DFT results

| Compound | Symmetry | Theory | Distance to the convex hull [meV per atom] | Cohesive energy Ec [eV atom⁻¹] | Crystallographic density Dx [g/cm³] | Heat of formation with spin-orbit effects included [eV atom⁻¹] |
|---|---|---|---|---|---|---|
| C28H22Cl4N2Pt | P-1, no. 2 | r2SCAN+rVV10 | 234 | 5.09 | 1.79 | -0.033 |